Computed values

At the r²SCAN + spin-orbit coupling level, SrSb₂ (P2₁/m) (remark: The undoped crystal's own electrons and holes change the coefficient by 10 μV/K or more up to 10¹⁹ per cm³ at 300 K, up to 10²⁰ at 600 K and up to 10²⁰ at 900 K, and the second set's often at heavier doping and lower temperature too. Those values, of which some even have their sign reversed, hang on the gap, and on giving electrons and holes the same relaxation time. r2SCAN usually makes a gap too narrow. HSE06 gives these bands a gap of 0.07 eV) shows an undoped electrical conductivity normalised by relaxation time τ (third principal axis, 300 K) of 0.49 ×10¹⁸ per Ω m s, an undoped electrical conductivity normalised by relaxation time τ (third principal axis, 600 K) of 2.3 ×10¹⁸ per Ω m s and an undoped electrical conductivity normalised by relaxation time τ (third principal axis, 900 K) of 5.3 ×10¹⁸ per Ω m s.
According to r²SCAN + spin-orbit coupling, As2Te2Se (R-3m) (remark: The undoped crystal's own electrons and holes change the coefficient by 10 μV/K or more up to 10¹⁸ per cm³ at 600 K and up to 10¹⁹ at 900 K, and the second set's often at heavier doping and lower temperature too. Those values, of which some even have their sign reversed, hang on the gap, and on giving electrons and holes the same relaxation time. r2SCAN usually makes a gap too narrow. HSE06 gives these bands a gap of 0.61 eV) has a σ/τ (undoped, 300 K) of 0.00046 ×10¹⁸ per Ω m s, a σ/τ (undoped, 600 K) of 0.099 ×10¹⁸ per Ω m s and a σ/τ (undoped, 900 K) of 0.86 ×10¹⁸ per Ω m s.
At the HSE06 + spin-orbit coupling level, Bi4Te5Se (C2/m) shows a σ/τ (undoped, 300 K) of 24 ×10¹⁸ per Ω m s, a σ/τ (undoped, 600 K) of 28 ×10¹⁸ per Ω m s and a σ/τ (undoped, 900 K) of 33 ×10¹⁸ per Ω m s.
At the HSE06 + spin-orbit coupling level, La₂OTe₂ (Ibam) shows an undoped conductivity σ along lattice vector a divided by scattering time τ at 300 K of 7.9e-06 ×10¹⁸ per Ω m s, an undoped conductivity σ along lattice vector a divided by scattering time τ at 600 K of 0.0061 ×10¹⁸ per Ω m s, an undoped conductivity σ along lattice vector a divided by scattering time τ at 900 K of 0.072 ×10¹⁸ per Ω m s, an undoped electrical conductivity over relaxation time along the b axis at 300 K of 8.7e-06 ×10¹⁸ per Ω m s, an undoped electrical conductivity over relaxation time along the b axis at 600 K of 0.0073 ×10¹⁸ per Ω m s and an undoped electrical conductivity over relaxation time along the b axis at 900 K of 0.092 ×10¹⁸ per Ω m s.
At the r²SCAN + spin-orbit coupling level, BaAu₂SnS₄ (C222₁) (remark: The undoped crystal's own electrons and holes change the coefficient by 10 μV/K or more up to 10¹⁸ per cm³ at 900 K, and the second set's often at heavier doping and lower temperature too. Those values hang on the gap, and on giving electrons and holes the same relaxation time. r2SCAN usually makes a gap too narrow. HSE06 gives these bands a gap of 1.40 eV) shows an undoped conductivity σ along lattice vector a divided by scattering time τ at 600 K of 0.00029 ×10¹⁸ per Ω m s, an undoped conductivity σ along lattice vector a divided by scattering time τ at 900 K of 0.011 ×10¹⁸ per Ω m s, an undoped electrical conductivity over relaxation time along the b axis at 600 K of 0.00026 ×10¹⁸ per Ω m s, an undoped electrical conductivity over relaxation time along the b axis at 900 K of 0.0094 ×10¹⁸ per Ω m s, an undoped electrical conductivity over relaxation time along the c axis at 600 K of 0.00039 ×10¹⁸ per Ω m s and an undoped electrical conductivity over relaxation time along the c axis at 900 K of 0.014 ×10¹⁸ per Ω m s.
At the r²SCAN + spin-orbit coupling level, BaP₄Te₂ (Pnma) (remark: The undoped crystal's own electrons and holes change the coefficient by 10 μV/K or more up to 10¹⁸ per cm³ at 900 K, and the second set's often at heavier doping and lower temperature too. Those values hang on the gap, and on giving electrons and holes the same relaxation time. r2SCAN usually makes a gap too narrow. HSE06 gives these bands a gap of 1.64 eV) shows a σ/τ (undoped, 900 K) of 0.0030 ×10¹⁸ per Ω m s.
According to r²SCAN + spin-orbit coupling, NaNbSe₂ (P6₃/mmc) (remark: The undoped crystal's own electrons and holes change the coefficient by 10 μV/K or more up to 10¹⁸ per cm³ at 600 K and up to 10¹⁹ at 900 K, and the second set's often at heavier doping and lower temperature too. Those values hang on the gap, and on giving electrons and holes the same relaxation time. r2SCAN usually makes a gap too narrow. HSE06 gives these bands a gap of 0.97 eV) has an undoped conductivity σ along lattice vector a divided by scattering time τ at 600 K of 0.0088 ×10¹⁸ per Ω m s, an undoped conductivity σ along lattice vector a divided by scattering time τ at 900 K of 0.16 ×10¹⁸ per Ω m s and an undoped electrical conductivity over relaxation time along the c axis at 600 K of 0.013 ×10¹⁸ per Ω m s.
At the HSE06 + spin-orbit coupling level, orthorhombic Sb₂S₃ shows an undoped conductivity σ along lattice vector a divided by scattering time τ at 900 K of 3.4e-05 ×10¹⁸ per Ω m s, an undoped electrical conductivity over relaxation time along the b axis at 900 K of 0.00038 ×10¹⁸ per Ω m s and an undoped electrical conductivity over relaxation time along the c axis at 900 K of 8.5e-05 ×10¹⁸ per Ω m s.
At the HSE06 + spin-orbit coupling level, AuAsSe (Pca2₁) shows a σ/τ (undoped, 600 K) of 0.0090 ×10¹⁸ per Ω m s and a σ/τ (undoped, 900 K) of 0.16 ×10¹⁸ per Ω m s.
At the HSE06 + spin-orbit coupling level, In₄SnS₈ (R3m) shows an undoped conductivity σ along lattice vector a divided by scattering time τ at 900 K of 0.0088 ×10¹⁸ per Ω m s and an undoped electrical conductivity over relaxation time along the c axis at 900 K of 0.0067 ×10¹⁸ per Ω m s.
According to HSE06 + spin-orbit coupling, HgSnS (P3m1) has an undoped conductivity σ along lattice vector a divided by scattering time τ at 300 K of 2.5e-05 ×10¹⁸ per Ω m s, an undoped conductivity σ along lattice vector a divided by scattering time τ at 600 K of 0.025 ×10¹⁸ per Ω m s, an undoped conductivity σ along lattice vector a divided by scattering time τ at 900 K of 0.31 ×10¹⁸ per Ω m s, an undoped electrical conductivity over relaxation time along the c axis at 300 K of 6.7e-05 ×10¹⁸ per Ω m s, an undoped electrical conductivity over relaxation time along the c axis at 600 K of 0.062 ×10¹⁸ per Ω m s and an undoped electrical conductivity over relaxation time along the c axis at 900 K of 0.75 ×10¹⁸ per Ω m s.
According to HSE06 + spin-orbit coupling, PtSe (P4₂/mmc) has an undoped conductivity σ along lattice vector a divided by scattering time τ at 600 K of 0.00018 ×10¹⁸ per Ω m s, an undoped conductivity σ along lattice vector a divided by scattering time τ at 900 K of 0.012 ×10¹⁸ per Ω m s, an undoped electrical conductivity over relaxation time along the c axis at 600 K of 0.00042 ×10¹⁸ per Ω m s and an undoped electrical conductivity over relaxation time along the c axis at 900 K of 0.025 ×10¹⁸ per Ω m s.
At the r²SCAN + spin-orbit coupling level, BaAg2SnSe2S2 (C2) (remark: The undoped crystal's own electrons and holes change the coefficient by 10 μV/K or more up to 10¹⁸ per cm³ at 900 K, and the second set's often at heavier doping and lower temperature too. Those values hang on the gap, and on giving electrons and holes the same relaxation time. r2SCAN usually makes a gap too narrow. HSE06 gives these bands a gap of 1.14 eV) shows an intrinsic σ/τ along the most conductive axis at 300 K of 7.5e-06 ×10¹⁸ per Ω m s, an intrinsic σ/τ along the most conductive axis at 600 K of 0.0085 ×10¹⁸ per Ω m s, an intrinsic σ/τ along the most conductive axis at 900 K of 0.11 ×10¹⁸ per Ω m s, an undoped conductivity-to-relaxation-time ratio in the second most conductive principal direction at 300 K of 6.1e-06 ×10¹⁸ per Ω m s, an undoped conductivity-to-relaxation-time ratio in the second most conductive principal direction at 600 K of 0.0068 ×10¹⁸ per Ω m s and an undoped conductivity-to-relaxation-time ratio in the second most conductive principal direction at 900 K of 0.088 ×10¹⁸ per Ω m s.
At the HSE06 + spin-orbit coupling level, Li₆Nb₂O₇ (P1̄) shows a σ/τ (undoped, 900 K) of 0.0045 ×10¹⁸ per Ω m s.
At the r²SCAN + spin-orbit coupling level, Ag₂GeTe₂S (Cmc2₁) (remark: The undoped crystal's own electrons and holes change the coefficient by 10 μV/K or more up to 10¹⁸ per cm³ at 300 K, up to 10¹⁹ at 600 K and up to 10²⁰ at 900 K, and the second set's often at heavier doping and lower temperature too. Those values, of which some even have their sign reversed, hang on the gap, and on giving electrons and holes the same relaxation time. r2SCAN usually makes a gap too narrow. HSE06 gives these bands a gap of 0.62 eV) shows an undoped electrical conductivity over relaxation time along the c axis at 300 K of 0.046 ×10¹⁸ per Ω m s, an undoped electrical conductivity over relaxation time along the c axis at 600 K of 0.68 ×10¹⁸ per Ω m s and an undoped electrical conductivity over relaxation time along the c axis at 900 K of 1.9 ×10¹⁸ per Ω m s.
At the HSE06 + spin-orbit coupling level, CaLaON (P4/mmm) shows a σ/τ (undoped, 600 K) of 0.00068 ×10¹⁸ per Ω m s and a σ/τ (undoped, 900 K) of 0.024 ×10¹⁸ per Ω m s.
At the r²SCAN + spin-orbit coupling level, Ca₃AsP (P2₁/c) (remark: The undoped crystal's own electrons and holes change the coefficient by 10 μV/K or more up to 10¹⁸ per cm³ at 900 K, and the second set's often at heavier doping and lower temperature too. Those values hang on the gap, and on giving electrons and holes the same relaxation time. r2SCAN usually makes a gap too narrow. HSE06 gives these bands a gap of 1.48 eV) shows a σ/τ (undoped, 600 K) of 2.7e-05 ×10¹⁸ per Ω m s and a σ/τ (undoped, 900 K) of 0.0032 ×10¹⁸ per Ω m s.
According to r²SCAN + spin-orbit coupling, Sn₃TeSeS (P2₁/m) (remark: The undoped crystal's own electrons and holes change the coefficient by 10 μV/K or more up to 10¹⁹ per cm³ at 600 K and up to 10¹⁹ at 900 K, and the second set's often at heavier doping and lower temperature too. Those values, of which some even have their sign reversed, hang on the gap, and on giving electrons and holes the same relaxation time. r2SCAN usually makes a gap too narrow. HSE06 gives these bands a gap of 0.54 eV) has an undoped electrical conductivity normalised by relaxation time τ (third principal axis, 300 K) of 0.0011 ×10¹⁸ per Ω m s, an undoped electrical conductivity normalised by relaxation time τ (third principal axis, 600 K) of 0.13 ×10¹⁸ per Ω m s and an undoped electrical conductivity normalised by relaxation time τ (third principal axis, 900 K) of 0.79 ×10¹⁸ per Ω m s.
At the r²SCAN + spin-orbit coupling level, alpha-HgI2 (P42/nmc) shows a σ/τ (undoped, 600 K) of 2.3e-05 ×10¹⁸ per Ω m s and a σ/τ (undoped, 900 K) of 0.0023 ×10¹⁸ per Ω m s.
At the r²SCAN + spin-orbit coupling level, PbCl2-type ThS₂ shows an undoped conductivity σ along lattice vector a divided by scattering time τ at 900 K of 0.0013 ×10¹⁸ per Ω m s, an undoped electrical conductivity over relaxation time along the b axis at 900 K of 0.0011 ×10¹⁸ per Ω m s and an undoped electrical conductivity over relaxation time along the c axis at 900 K of 0.0014 ×10¹⁸ per Ω m s.
At the HSE06 + spin-orbit coupling level, BiInTe₃ (P2₁/m) shows an undoped electrical conductivity normalised by relaxation time τ (third principal axis, 300 K) of 0.0028 ×10¹⁸ per Ω m s, an undoped electrical conductivity normalised by relaxation time τ (third principal axis, 600 K) of 0.058 ×10¹⁸ per Ω m s and an undoped electrical conductivity normalised by relaxation time τ (third principal axis, 900 K) of 0.16 ×10¹⁸ per Ω m s.
According to r²SCAN + spin-orbit coupling, MgAs4 (P41212) (remark: The undoped crystal's own electrons and holes change the coefficient by 10 μV/K or more up to 10¹⁸ per cm³ at 900 K, and the second set's often at heavier doping and lower temperature too. Those values hang on the gap, and on giving electrons and holes the same relaxation time. r2SCAN usually makes a gap too narrow. HSE06 gives these bands a gap of 1.45 eV) has a σ/τ (undoped, 600 K) of 0.00015 ×10¹⁸ per Ω m s and a σ/τ (undoped, 900 K) of 0.011 ×10¹⁸ per Ω m s.
According to r²SCAN + spin-orbit coupling, Ba₂ZrTiN₄ (P4mm) (remark: The undoped crystal's own electrons and holes change the coefficient by 10 μV/K or more up to 10¹⁸ per cm³ at 900 K, and the second set's often at heavier doping and lower temperature too. Those values hang on the gap, and on giving electrons and holes the same relaxation time. r2SCAN usually makes a gap too narrow. HSE06 gives these bands a gap of 1.86 eV) has a σ/τ (undoped, 600 K) of 0.00017 ×10¹⁸ per Ω m s and a σ/τ (undoped, 900 K) of 0.012 ×10¹⁸ per Ω m s.
According to r²SCAN + spin-orbit coupling, Sr₅Sb₃F (I4/mcm) (remark: The undoped crystal's own electrons and holes change the coefficient by 10 μV/K or more up to 10¹⁸ per cm³ at 900 K, and the second set's often at heavier doping and lower temperature too. Those values hang on the gap, and on giving electrons and holes the same relaxation time. r2SCAN usually makes a gap too narrow. HSE06 gives these bands a gap of 0.99 eV) has a σ/τ (undoped, 600 K) of 0.0018 ×10¹⁸ per Ω m s and a σ/τ (undoped, 900 K) of 0.047 ×10¹⁸ per Ω m s.
At the HSE06 + spin-orbit coupling level, Ag2AuAsS4 (I-4) shows a σ/τ (undoped, 600 K) of 0.0013 ×10¹⁸ per Ω m s and a σ/τ (undoped, 900 K) of 0.041 ×10¹⁸ per Ω m s.
At the r²SCAN + spin-orbit coupling level, AgCd₂GaSe₄ (Pm) (remark: The undoped crystal's own electrons and holes change the coefficient by 10 μV/K or more up to 10²⁰ per cm³ at 300 K, up to 10²⁰ at 600 K and up to 10²⁰ at 900 K, and the second set's often at heavier doping and lower temperature too. Those values, of which some even have their sign reversed, hang on the gap, and on giving electrons and holes the same relaxation time. r2SCAN usually makes a gap too narrow. HSE06 gives these bands a gap of 0.02 eV) shows an undoped electrical conductivity normalised by relaxation time τ (third principal axis, 300 K) of 2.1 ×10¹⁸ per Ω m s, an undoped electrical conductivity normalised by relaxation time τ (third principal axis, 600 K) of 4.6 ×10¹⁸ per Ω m s and an undoped electrical conductivity normalised by relaxation time τ (third principal axis, 900 K) of 6.3 ×10¹⁸ per Ω m s.
At the r²SCAN + spin-orbit coupling level, Cd₅TeSe₄ (P3m1) (remark: The undoped crystal's own electrons and holes change the coefficient by 10 μV/K or more up to 10¹⁹ per cm³ at 600 K and up to 10¹⁹ at 900 K, and the second set's often at heavier doping and lower temperature too. Those values, of which some even have their sign reversed, hang on the gap, and on giving electrons and holes the same relaxation time. r2SCAN usually makes a gap too narrow. HSE06 gives these bands a gap of 0.58 eV) shows an undoped conductivity σ along lattice vector a divided by scattering time τ at 300 K of 0.011 ×10¹⁸ per Ω m s, an undoped conductivity σ along lattice vector a divided by scattering time τ at 600 K of 0.22 ×10¹⁸ per Ω m s and an undoped conductivity σ along lattice vector a divided by scattering time τ at 900 K of 0.73 ×10¹⁸ per Ω m s.
At the r²SCAN + spin-orbit coupling level, Cu3VTe3S (R3m) (remark: The undoped crystal's own electrons and holes change the coefficient by 10 μV/K or more up to 10¹⁸ per cm³ at 600 K and up to 10¹⁹ at 900 K, and the second set's often at heavier doping and lower temperature too. Those values hang on the gap, and on giving electrons and holes the same relaxation time. r2SCAN usually makes a gap too narrow. HSE06 gives these bands a gap of 0.99 eV) shows a σ/τ (undoped, 300 K) of 6.9e-05 ×10¹⁸ per Ω m s, a σ/τ (undoped, 600 K) of 0.044 ×10¹⁸ per Ω m s and a σ/τ (undoped, 900 K) of 0.46 ×10¹⁸ per Ω m s.
According to r²SCAN + spin-orbit coupling, CaCuScSe₃ (P2₁/m) (remark: The undoped crystal's own electrons and holes change the coefficient by 10 μV/K or more up to 10¹⁸ per cm³ at 600 K and up to 10¹⁹ at 900 K, and the second set's often at heavier doping and lower temperature too. Those values, of which some even have their sign reversed, hang on the gap, and on giving electrons and holes the same relaxation time. r2SCAN usually makes a gap too narrow. HSE06 gives these bands a gap of 1.21 eV) has an undoped electrical conductivity normalised by relaxation time τ (third principal axis, 300 K) of 4.9e-06 ×10¹⁸ per Ω m s, an undoped electrical conductivity normalised by relaxation time τ (third principal axis, 600 K) of 0.0021 ×10¹⁸ per Ω m s and an undoped electrical conductivity normalised by relaxation time τ (third principal axis, 900 K) of 0.018 ×10¹⁸ per Ω m s.
At the r²SCAN + spin-orbit coupling level, TaNiP (Pnma) (remark: The undoped crystal's own electrons and holes change the coefficient by 10 μV/K or more up to 10²¹ per cm³ at 300 K, up to 10²¹ at 600 K and up to 10²¹ at 900 K, and the second set's often at heavier doping and lower temperature too. Those values hang on the overlap, and on giving electrons and holes the same relaxation time. r2SCAN can close a real gap. HSE06 gives these bands no gap) shows an undoped conductivity σ along lattice vector a divided by scattering time τ at 300 K of 63 ×10¹⁸ per Ω m s, an undoped conductivity σ along lattice vector a divided by scattering time τ at 600 K of 80 ×10¹⁸ per Ω m s, an undoped conductivity σ along lattice vector a divided by scattering time τ at 900 K of 100 ×10¹⁸ per Ω m s, an undoped electrical conductivity over relaxation time along the b axis at 300 K of 56 ×10¹⁸ per Ω m s, an undoped electrical conductivity over relaxation time along the b axis at 600 K of 70 ×10¹⁸ per Ω m s and an undoped electrical conductivity over relaxation time along the b axis at 900 K of 85 ×10¹⁸ per Ω m s.
According to r²SCAN + spin-orbit coupling, orthorhombic ZnAs (remark: The undoped crystal's own electrons and holes change the coefficient by 10 μV/K or more up to 10¹⁸ per cm³ at 600 K and up to 10¹⁹ at 900 K, and the second set's often at heavier doping and lower temperature too. Those values hang on the gap, and on giving electrons and holes the same relaxation time. r2SCAN usually makes a gap too narrow. HSE06 gives these bands a gap of 0.90 eV) has a σ/τ (undoped, 300 K) of 2.1e-05 ×10¹⁸ per Ω m s, a σ/τ (undoped, 600 K) of 0.022 ×10¹⁸ per Ω m s and a σ/τ (undoped, 900 K) of 0.29 ×10¹⁸ per Ω m s.
According to HSE06 + spin-orbit coupling, BaLaAgTe2S (Cmcm) has a σ/τ (undoped, 900 K) of 0.00074 ×10¹⁸ per Ω m s.